When La<sub>2</sub>NiCu<sub>3</sub>Si<sub>4</sub> (P-4m2) is calculated with r2SCAN meta-GGA, the reflectance at 450 nm is 44 %, the reflectance at 550 nm is 44 %, the reflectance at 633 nm is 48 % and the reflectance at 650 nm is 49 %.
When Ti<sub>5</sub>W (P-62m) is calculated with r2SCAN meta-GGA, the reflectance at 450 nm is 56 %, the reflectance at 550 nm is 60 %, the reflectance at 633 nm is 63 % and the reflectance at 650 nm is 63 %.
When MgZrCoRh (F-43m) is calculated with r2SCAN meta-GGA, the reflectance at 450 nm is 44 %, the reflectance at 550 nm is 51 %, the reflectance at 633 nm is 55 % and the reflectance at 650 nm is 54 %.
When La<sub>2</sub>ZnSn (Fm-3m) is calculated with r2SCAN meta-GGA, the reflectance at 450 nm is 57 %, the reflectance at 550 nm is 55 %, the reflectance at 633 nm is 52 % and the reflectance at 650 nm is 51 %.
When LaGaBi<sub>2</sub> (P4/mmm) is calculated with r²SCAN+rVV10, the reflectance at 450 nm is 61 %, the reflectance at 550 nm is 66 %, the reflectance at 633 nm is 69 % and the reflectance at 650 nm is 69 %.
We ran r2SCAN meta-GGA on TaNb<sub>2</sub>Rh<sub>3</sub> (P4/mmm) and found that its reflectance at 450 nm is 60 %, its reflectance at 550 nm is 63 %, its reflectance at 633 nm is 59 % and its reflectance at 650 nm is 58 %.
When Mg<sub>2</sub>Pt<sub>3</sub>Cu<sub>2</sub> (Cmmm) is calculated with r2SCAN meta-GGA, the reflectance at 450 nm is 56 %, the reflectance at 550 nm is 58 %, the reflectance at 633 nm is 57 % and the reflectance at 650 nm is 57 %.
We ran r2SCAN meta-GGA on NbRhPtCu (I-4m2) and found that its reflectance at 450 nm is 55 %, its reflectance at 550 nm is 55 %, its reflectance at 633 nm is 55 % and its reflectance at 650 nm is 55 %.